First-principles data

| Formula | Space group | Case | Theory | Remark | Result |
|---|---|---|---|---|---|
| Ca3Rh2Pd2As4 | P-3m1, #164 | - | r2SCAN | - | computed VBM–CBM gap 0.0 eV |
| Ga2TaPO8 | Cmmm | at 6 GPa | HSE06 | - | mean atomic volume 9 A^3/atom |
| YMg5Pd2 | Immm | - | r2SCAN | - | free-carrier plasma frequency 5.30 eV; √⟨v_F²⟩ 6.92 ×10⁵ m/s; interconnect figure of merit ρλ 12.8 ×10⁻¹⁶ Ω m²; lowest free-carrier plasma energy 4.98 eV; max. plasma freq. 5.58 eV; resistivity scaling figure of merit ρλ for the best axis 11.1 ×10⁻¹⁶ Ω m² |
| MnBe2 | Fd-3m | - | r2SCAN | - | mean atomic volume 9 A^3/atom |
| ScHfIr4Si2 | Amm2, #38 | - | r2SCAN | - | N(E_F) with SOC 0.55 per eV per atom; cohesive energy including spin-orbit coupling 6.57 eV/atom |
| podlesnoite (BaCa2(CO3)2F2) | - | - | r2SCAN | - | electron effective mass 1.80 m₀ |
| Fe2Ge3 | Pcca, #54 | - | r2SCAN | - | bulk modulus B_0 108 GPa |
| LiTlCd2Br6 | C2/c, #15 | - | r2SCAN+rVV10 | - | mean Bader basin volume V_Bader of Li 4.0 Å^3; mean Bader basin volume V_Bader of Tl 31.1 Å^3; mean Bader basin volume V_Bader of Cd 21.2 Å^3; mean Bader basin volume V_Bader of Br 40.7 Å^3 |
| BaAg2GeSe3S | P1 | - | r2SCAN+rVV10 and r2SCAN | signs depend on the cell's orientation | piezoelectric tensor component e21 0.04 C/m2; piezoelectric tensor component e22 -0.18 C/m2; piezoelectric tensor component e23 -0.01 C/m2; piezoelectric tensor component e24 0.04 C/m2; piezoelectric tensor component e25 0.01 C/m2; piezoelectric tensor component e26 -0.02 C/m2 |
| tetragonal MoO2(100) on rhombohedral Bi(01-12) | - | - | r2SCAN+rVV10 | - | interface separation energy 0.489 J m⁻²; shortest nearest-neighbour distance across the interface 2.76 Å; work function difference (film minus the substrate) 2.02 eV |
| La2Pd4AgSn3 | P-4m2, #115 | - | r2SCAN | - | hyperbolic bandwidth 0.00 eV; average interband ε₂ between 800 and 2500 nm 29 |
| Rb2GdYS4 | P-3m1 | - | r2SCAN+rVV10 | - | convex hull distance ΔE_hull 1 meV/atom; cohesive energy per atom 4.98 eV/atom; crystal density 4.16 g/cm3 |
| Ge(110)–Pt2Si interface | - | - | r2SCAN with HSE06 band edges | - | electron barrier height 0.61 eV; hole barrier height 0.04 eV |
| ZnScRhO4 | Imma, #74 | positive charge carriers (holes) | HSE06 with spin–orbit coupling | - | S (900 K, doping 1e+18 cm⁻³) 766 uV/K; S (900 K, doping 1e+19 cm⁻³) 568 uV/K; S (900 K, doping 1e+20 cm⁻³) 371 uV/K; S (900 K, doping 1e+21 cm⁻³) 188 uV/K |
| Ti2SSe3 | Pmm2 | - | PET-OMat-S (machine-learned potential) | doubtful: it includes the strain energy of another functional's geometry | E_f -1.0 eV/atom |
| Fm-3m Al(110) on I-42d ZnSnSb2(110), fit 3 | - | - | r2SCAN+rVV10 | - | shortest nearest-neighbour distance across the interface 2.59 Å; dipole-induced potential shift at the interface -0.551 eV |
| Er2Si2O7 | P21/c, #14 | - | r2SCAN | - | mean atoms-in-molecules (AIM) charge on Er 2.27 e; mean atoms-in-molecules (AIM) charge on Si 3.33 e; mean atoms-in-molecules (AIM) charge on O -1.60 e |
| Ca2MgBiN | P4/mmm, #123 | - | HSE06 with spin–orbit coupling | - | Seebeck coefficient S (undoped, DOS scattering, 300 K) -68 uV/K; Seebeck coefficient S (undoped, DOS scattering, 600 K) -47 uV/K; Seebeck coefficient S (undoped, DOS scattering, 900 K) -30 uV/K |
| CeRu2Si2 | I4/mmm, #139 | - | r2SCAN | - | maximum atomic magnetic moment μ_max 0.83 μ_B; J_s 0.13 T; abs(P(E_F)) 34 %; FM stabilisation energy against the most favourable competing order 17 meV per magnetic atom |
| C2H4N4O2S2 | P21/c, #14 | - | r2SCAN+rVV10 | - | mean atoms-in-molecules (AIM) charge on C 0.70 e; mean atoms-in-molecules (AIM) charge on H 0.50 e; mean atoms-in-molecules (AIM) charge on O -1.39 e; mean atoms-in-molecules (AIM) charge on N -1.08 e; mean atoms-in-molecules (AIM) charge on S 1.85 e |
| ordered Ba0.5Sr0.5Cl2 | P4/mmm, #123 | superlattice with 1/1 periodicity | PBEsol | - | bulk modulus B_0 36 GPa |
| Ba5CaMg6 | Immm, #71 | - | r2SCAN | - | electronic DOS at the Fermi energy 0.85 per eV per atom |
| Ba2GeS4 | Pnma | - | r2SCAN+rVV10 | - | bulk modulus B_0 39 GPa |
| Li2BeSi | F-43m | - | SCAN | - | electron effective mass 0.40 m₀ |
| Na2BaS2 | P-3m1, #164 | (0001) surface plane | r2SCAN | - | surface ionization potential (IP) 4.0 eV |
| Ca7RuN6 | Pbcn, #60 | - | r2SCAN shifted to the HSE06 gap | - | refractive index at 589 nm for light polarized along a 1.56; index of refraction along b at a wavelength of 589 nm 1.84; refractive index at 589 nm for light polarized along c 1.88 |
| SrZnNiF6 | P-31c | (10-10) surface, ending in Zn (out of ZnNi) over half a plane of F, half a plane of F, Ni (out of ZnNi) and Sr2F4, from the bulk band edges | r2SCAN+U | - | CBM depth below vacuum 2.1 eV |
| BaHf4N6 | Cmcm, #63 | - | r2SCAN shifted to the HSE06 gap | - | computed energy difference ΔE (absorption onset minus band gap) 0.18 eV; threshold energy for direct absorption of 10 per micrometer 2.60 eV; optical absorption coefficient for vertical transitions at a wavelength of 589 nm 2.2 per μm; ideal solar conversion efficiency of a 0.5 micron thick PV cell without phonon-assisted absorption 26.1 % |
| Sr2Ir4AlGe3 | P-4m2, #115 | - | r2SCAN | - | size of the Al NMR quadrupolar coupling C_Q 2.40 MHz; highest zero-field quadrupole resonance frequency of the Al nuclei 0.719 MHz |
| RbNa2Mn3(P2O7)2Cl | C2/c, #15 | - | r2SCAN+U | - | largest magnetic moment from the spin density integrated over an atomic sphere 4.22 μ_B; ΔE (lowest non-altermagnetic order minus lowest altermagnetic order) -5.5 meV per magnetic atom |
| Pt2NiGe | Fmmm | (001) surface, ending in half a plane of Pt over Ge | r2SCAN | - | vacuum work function 4.7 eV |
| hexagonal La2O3 | - | P interstitial defect (P(i)) | r2SCAN with HSE06 band edges | - | (5+/3+) CTL above the VBM 2.10 eV; (5+/3+) CTL below the CBM 3.19 eV; (3+/1-) CTL above the VBM 3.17 eV; (3+/1-) CTL below the CBM 2.12 eV; (1-/3-) CTL above the VBM 3.62 eV; (1-/3-) CTL below the CBM 1.67 eV |